## intermetallic SrLa$_{2}$In$_{3}$ (P4/mmm, tetragonal)
DFT-r2SCAN results
modulus of the lanthanum nuclear quadrupole coupling e²Qq/h: 18.0 MHz
highest ν$_{NQR}$(La): 3.85 MHz

## magnesium carbide (Mg$_{2}$C$_{3}$) (C2/m, monoclinic)
DFT-r2SCAN results
valence-band hole effective mass at an angle of 27° to the reciprocal axis c*: 0.59 m₀
b-axis hole effective mass: 2.1 m₀
hole eff. mass (27° from a): 4.1 m₀

## intermetallic ScHfFeIr (F-43m, cubic)
DFT-r2SCAN results
D(E$_{F}$): 0.30 per eV per atom

## barium titanium selenide (BaTiSe$_{3}$) (Pm-3m, cubic)
TM results
E$_{form}$: -1.5 eV/atom